Calculated properties

r2SCAN0 predicts that Ba35MnO36 in P3m1 has a cell volume V (72 atoms) of 1453 Å³. r2SCAN predicts that hexagonal Nb4InB6S2 in P-6m2, no. 187 has a cell volume V (Z = 1) of 163.5 Å³.